First-principles data

According to r2SCAN, CuAg$_{6}$Au$_{5}$ (Immm) has an energy above hull of 25 meV/atom, a cohesive energy of 3.23 eV/atom, a states at Fermi level of 0.26 per eV per atom, an unenhanced Sommerfeld coefficient of 7.3 mJ/(mol K²), a density of 13.86 g/cm³ and a formation energy with spin-orbit coupling of -0.045 eV/atom.
At the r2SCAN level, NiPt$_{3}$ (P4/mmm) shows an energy above hull of 3 meV/atom, a cohesive energy of 5.52 eV/atom, a states at Fermi level of 0.70 per eV per atom, an unenhanced Sommerfeld coefficient of 6.64 mJ/(mol K²), a density of 18.78 g/cm³ and a formation energy with spin-orbit coupling of -0.087 eV/atom.
According to r2SCAN, LiYPt$_{2}$Ga$_{2}$ (P$\bar{3}$m1) has an energy above hull of 0.0 meV/atom, a cohesive energy of 4.78 eV/atom, a states at Fermi level of 0.41 per eV per atom, an unenhanced Sommerfeld coefficient of 5.76 mJ/(mol K²), a density of 9.91 g/cm³ and a formation energy with spin-orbit coupling of -0.972 eV/atom.
According to r2SCAN, Pt$_{3}$Ge (I4/mcm) has an energy above hull of 13 meV/atom, a cohesive energy of 5.54 eV/atom, a states at Fermi level of 0.17 per eV per atom, an unenhanced Sommerfeld coefficient of 1.60 mJ/(mol K²), a density of 17.88 g/cm³ and a formation energy with spin-orbit coupling of -0.274 eV/atom.